DFT results

## V3Se4S2 (space group P-6m2)
r²SCAN+rVV10 results
DOS(EF): 0.071 per eV per atom

## cubic Ag3Cl12Li4Rb (space group Im-3)
r²SCAN results
DOS(EF): 0.74 per eV per atom

## orthorhombic B6Ti5 (space group Cmmm)
r²SCAN results
DOS(EF): 0.36 per eV per atom

## orthorhombic Al3Pd4Y2 (space group Cmce)
r²SCAN results
DOS(EF): 0.49 per eV per atom

## monoclinic As2NRu2Sr2 (space group C2/m)
r²SCAN results
DOS(EF): 0.45 per eV per atom

## Zr2TiNiPd3As4 (space group Pm)
r²SCAN results
DOS(EF): 0.11 per eV per atom

## PtCuAg2 (space group Pmm2)
r²SCAN results
DOS(EF): 0.29 per eV per atom

## tetragonal CuGa2Sc2 (space group P4/mbm)
r²SCAN results
DOS(EF): 0.60 per eV per atom